Computed values

1. AuS2Tl [C2/m]: HSE06 unit-cell volume (Z = 2) 228.5 Å³
2. Li2NbO6V [R3]: PBE unit-cell volume (hexagonal axes) 310.3 Å³, number of atoms in the cell 30
3. Cu2PbSnTe5 [P3m1]: rev-vdW-DF2 unit-cell volume 247.3 Å³, number of formula units Z 1, volume per atom 27.48 Å³
4. PtTl2 [I4/mcm]: r2SCAN unit-cell volume 271.1 Å³, number of formula units Z 4
5. yttrium oxytungstate [P-421m]: r2SCAN unit-cell volume (Z = 2) 233.1 Å³, volume per atom 12.95 Å³
6. HfSnO4 [Cmmm]: r2SCAN unit-cell volume (Z = 2) 148.3 Å³, volume per atom 12.35 Å³
7. Ca2Sb [P4/nmm]: optB88-vdW unit-cell volume (Z = 2) 185.6 Å³
8. Ru3Co3CuNi [Pmm2]: PBEsol unit-cell volume (8 atoms) 93.76 Å³, volume per atom 11.72 Å³
9. CdCs2H4 [Pnma]: r2SCAN unit-cell volume 658.3 Å³, number of formula units Z 4
10. TaNbPt4Al6 [I4/mmm]: r2SCAN unit-cell volume (24 atoms) 366.1 Å³
11. HSTl [Cmcm]: r²SCANh unit-cell volume (Z = 4) 268.2 Å³
12. F6PdRaSr [Aea2]: r2SCAN unit-cell volume (Z = 4) 630.4 Å³, volume per atom 17.51 Å³
13. N6NaRb [I4/mcm]: r2SCAN unit-cell volume 578.6 Å³, number of formula units Z 4
14. TaRh [Pmma]: r2SCAN unit-cell volume 187.5 Å³, number of formula units Z 6, volume per atom 15.63 Å³
15. sodium monophosphide [P212121]: r²SCAN+rVV10 unit-cell volume 334.7 Å³, number of atoms in the cell 16, volume per atom 20.92 Å³
16. HfTaAl6 [P4/mmm]: r2SCAN unit-cell volume 130.5 Å³, number of formula units Z 1
17. NbSi2Ta2 [P4/mbm]: r²SCAN+SOC unit-cell volume 157.1 Å³, number of atoms in the cell 10
18. In3GaSe4 [Cmcm]: SevenNet-0 (machine-learned potential) unit-cell volume (32 atoms) 898.7 Å³
19. Li2MgS4Sn [I-4]: PBEsol unit-cell volume 353.5 Å³, number of formula units Z 2, volume per atom 22.09 Å³
20. AcLaNiO4 [Cmc21]: r2SCAN unit-cell volume 416.1 Å³, number of formula units Z 4, volume per atom 14.86 Å³
21. 1T-titanium diselenide: LDA unit-cell volume (3 atoms) 60.29 Å³, volume per atom 20.10 Å³
22. Cr2HgSSe3 [Imm2]: r2SCAN unit-cell volume 611.2 Å³, number of atoms in the cell 28
23. AgPb2Sn2 [Ccc2]: PBEsol unit-cell volume (Z = 4) 532.2 Å³
24. HfZrO4 [Pmmn]: PET-OMat-S (machine-learned potential) unit-cell volume 136.8 Å³, number of atoms in the cell 12